| compound | space group | system | method | remark | result |
|---|---|---|---|---|---|
| Heusler VGaFe2 | - | - | PBEsol | - | mean atomic volume 11.2 Å3/atom |
| PdBiS | P213, cubic | - | r2SCAN | - | bismuth 6s occupation number per atom 1.8; mean energy of the filled bismuth 6s states measured from the Fermi level -10.96 eV; bismuth 6p occupation number per atom 2.7; mean energy of the filled bismuth 6p states measured from the Fermi level -3.51 eV; palladium 4d occupation number per atom 9.1; mean energy of the filled palladium 4d states measured from the Fermi level -3.22 eV |
| Ga2AgSr | R-3m, rhombohedral | - | r2SCAN | - | plasma frequency ω_p 4.75 eV; r.m.s. Fermi speed 6.88 ×10⁵ m/s; resistivity–mean free path product (ρλ) 17.6 ×10⁻¹⁶ Ω m²; min. plasma freq. 2.56 eV; largest principal value of ω_p 5.53 eV; resistivity–mean free path product along the best axis 13.8 ×10⁻¹⁶ Ω m² |
| AlTi2N | R3m, rhombohedral | Nb_Ti center (site 2 of 2), 1/14 substitution | optPBE-vdW | - | density of states N(E) averaged over approximately E_F ± 0.4 eV 0.444 states/eV per atom |
| CuNiSi | P63/mmc, hexagonal | - | r2SCAN | - | avg. Bader charge (Ni) -0.49 e; avg. Bader charge (Cu) 0.12 e; avg. Bader charge (Si) 0.37 e |
| TiRhNi2 | I4/mmm | on the lattice of TiRhCu2 | PBEsol | - | lowest zone-centre optic mode frequency (negative when imaginary) 142.9 cm-1 |
| MnBa2F7 | Cc, monoclinic | - | r2SCAN+U | - | maximum local magnetic moment 3.29 Bohr magnetons; spontaneous magnetization 0.00 T; ferromagnetic stabilization energy relative to the lowest competing magnetic order -22 meV per magnetic atom |
| La3SbS6 | Cmc21 | holes | HSE06+SOC | - | thermoelectric power at 600 K and a carrier density of 1e+18 cm⁻³ 718 μV K⁻¹; thermoelectric power at 600 K and a carrier density of 1e+19 cm⁻³ 520 μV K⁻¹; thermoelectric power at 600 K and a carrier density of 1e+20 cm⁻³ 320 μV K⁻¹; thermoelectric power at 600 K and a carrier density of 1e+21 cm⁻³ 113 μV K⁻¹ |
| InRhHf2 | P4/mmm, tetragonal | - | r2SCAN | the magnetic order is undecided | magnetization M 0.15 μB per atom |
| Sn2W3Cl14 | P1 | - | r2SCAN+U+rVV10 | - | E_form -1.03 eV/atom |
| CaLiNaI4 | P2/m, monoclinic | - | PBEsol, at the ground state's structure | - | estimated E_C − E_5d(Ce³⁺) 1.76 eV |
| ZrCr2Se4 | C2/m, monoclinic | - | r2SCAN | - | K_0 69 GPa |
| titanium monoxide | P1, triclinic | - | r2SCAN+U | - | C44 120 GPa; C55 125 GPa; C66 115 GPa; C14 -4.2 GPa; C15 -8.2 GPa; C16 15.5 GPa |
| Ir2RhTa | P4/mmm, tetragonal | - | r2SCAN | - | unscreened plasma energy of the conduction electrons 5.42 eV; minimum unscreened plasma energy over polarizations 5.24 eV; lowest volume plasmon energy E_p 14.09 eV; solar energy absorption of an opaque layer 41 %; daylight transmission at 10 nm thickness 10 %; bandwidth of hyperbolic dispersion 0.00 eV |
| α-aluminum oxide | R-3c, rhombohedral | nearest-neighbor Zn_Al–V_Al pair | HSE06 | Zn_Al–v_Al(+2) can rearrange into a lower defect; Zn_Al–v_Al can rearrange into a lower defect; v_Al(+3) can rearrange into a lower defect; the host may rearrange around v_Al(+3); v_Al can rearrange into a lower defect | E_bind for p-type limit, E_F = E_v (isolated defects minus complex) -0.49 eV |
| Al5Pd6Sc | Cmmm, orthorhombic | - | r2SCAN | - | imaginary part of the interband dielectric function at 0.5 eV 65; imaginary part of the interband dielectric function at 0.75 eV 41; imaginary part of the interband dielectric function at 1 eV 27; imaginary part of the interband dielectric function at 1.25 eV 15; imaginary part of the interband dielectric function at 1.5 eV 11; imaginary part of the interband dielectric function at 2 eV 11 |
| a-Ga-Ge-Si-O (cation ratio Ga:Ge:Si = 52:28:20) | - | - | r2SCAN+rVV10 | a learned potential made the glass; this method failed its lab check; its conductivities tend to be low | Allen-Feldman thermal conductivity at 600 K 0.762 W/mK |
| ZnInAlS4 | I-4 | at 300 K | r2SCAN | - | median free path ℓ of the phonons that carry heat 150 nm; median phonon group velocity (heat-carrying modes) 2.7 km/s; τ_median of heat-conducting phonons 48 ps |
| cubic YNaK2F6 | - | - | r2SCAN | - | shear modulus 21.1 GPa; Young's modulus (Y) 54.3 GPa; Poisson coefficient 0.29; mass density 3.04 g/cm^3; hydrostatic bulk modulus 42.1 GPa; universal anisotropic index 1.1 |
| PbSr2 (0 0 1) | Pnma, orthorhombic | 10.1 Å thick film | HSE06 | doubtful: it includes the strain energy of another functional's geometry | γ_surf 0.54 J/m^2 |
| MoTa2B6 | P6/mmm, hexagonal | - | r2SCAN | - | maximum integrated spin magnetization within an atomic sphere 0.31 Bohr magnetons |
| ZrVAs | P21/m | - | r2SCAN | - | magnetization M 0.00 μB per atom |
| InHgK3TeS3 (0 1 0) | P21/c, monoclinic | - | r2SCAN | - | γ_surf 0.25 J/m^2 |
| Cd2OTe | I-42d, tetragonal | - | r2SCAN | - | mean atomic volume 24.0 Å3/atom |
| LuCr2Ga2 | I4/mmm | - | PBEsol | - | magnetization M 0.00 μB per atom |
| ordered Mg0.75Hg0.25Se (2 1 0) | P-43m, cubic | terminated by a half-occupied layer of Mg, with Se, Mg (out of MgHg) and Se beneath, from the bulk band edges | HSE06 | - | surface electron affinity 4.66 eV |
| LiAsF6 | C2/m | - | PBEsol | - | lowest zone-centre optic mode frequency (negative when imaginary) -41.51 cm-1; average high-frequency dielectric constant 1.983; n_∞ (orientational average) 1.408 |
| AlCa2LiSi2 | Ibam, orthorhombic | - | PBEsol | - | shear modulus 38 GPa; Young's modulus (Y) 92 GPa |
| Ru4O3F9 | P1, triclinic | - | r2SCAN shifted to the HSE06 gap | - | refractive index in the long-wavelength limit 3.03; high-frequency dielectric constant ε_∞ 9.17; index of refraction at 589 nm 3.30; long-wavelength refractive-index anisotropy 1.211; birefringence (λ = 589 nm) 0.732; direct-transition absorption onset at α = 1 × 10⁴ cm⁻¹ 1.36 eV |
| molybdenum(VI) oxide | Pna21, orthorhombic | N_O center, Wyckoff site 4a, x = 0.25, y = 0.27, z = 0.04 | r2SCAN with HSE06 band edges | - | no. of unpaired e⁻ (charge +3) 0.00; no. of unpaired e⁻ (charge +2) 1; no. of unpaired e⁻ (charge +1) 0.00; no. of unpaired e⁻ (charge -1) 0.00 |
| Pt2MgLaSi2 | P-3m1, trigonal | - | r2SCAN | - | Fermi-level DOS projected onto La 5d orbitals (per eV per La atom) 0.77; Fermi-level DOS projected onto La 4f orbitals (per eV per La atom) 0.090; Fermi-level DOS projected onto Pt 5d orbitals (per eV per Pt atom) 0.25; Fermi-level DOS projected onto Si 3p orbitals (per eV per Si atom) 0.49 |
| Zn9Co4 | I-43m, cubic | - | r2SCAN | - | spontaneous magnetization 0.44 T; spin polarisation P(E_F) -24 % |